Computed values

According to DFT-PBEsol, Al6N5P (space group P31m) has a direction-averaged n(0) of 2.369 and a birefringence n∥ − n⊥ relative to the optic axis of 0.087.

At the DFT (r2SCAN) level, SrCaSn2TeS3 (space group #6) (remark: doubtful) shows a direction-averaged n(0) of 2.683.